1. Al2B3N4Sb [Imm2]: r2SCAN density 4.088 g/cm³, mean distance to the nearest neighbour 1.761 Å, lattice constant a 2.809 Å, lattice constant b 2.859 Å, lattice constant c 26.72 Å, mean distance from the Sb site to its 4 nearest neighbours 2.591 Å
2. CdSc$_2$ZrO [No. 123]: MACE-MPA-0 (machine-learned potential) lowest optical phonon at the zone centre (negative if imaginary) 128.5 cm⁻¹
3. RbGdW$_2$O$_8$ [No. 15]: r2SCAN rms displacement along one axis at 0 K (Rb) 0.046 Å, rms displacement along one axis at 0 K (Gd) 0.031 Å, rms displacement along one axis at 0 K (W) 0.027 Å, rms displacement along one axis at 0 K (O) 0.057 Å
4. PbSn3 [P-4m2], (001) surface: r2SCAN+rVV10 surface energy 0.61 J/m²
5. CaWO$_4$·2H$_2$O [No. 15]: r2SCAN+rVV10 electron effective mass 3.00 electron masses
6. silicon yttrium oxide glass (Si$_{0.69}$Y$_{0.31}$O$_{1.845}$): r2SCAN (remark: a learned potential made the glass) formation energy -3.164 eV/atom
7. CoGeF6 [R-3]: r2SCAN+U rms displacement at 298 K (Co, c) 0.086 Å, rms displacement at 298 K (Co, perpendicular to c) 0.085 Å, rms displacement at 298 K (Ge, c) 0.074 Å, rms displacement at 298 K (Ge, perpendicular to c) 0.079 Å, rms displacement at 298 K (F, c) 0.110 Å, rms displacement at 298 K (F, perpendicular to c) 0.108 Å
8. CaCu3S3 [R-3]: HSE06 density of states within about 0.4 eV of the Fermi level 0.464 states/eV per atom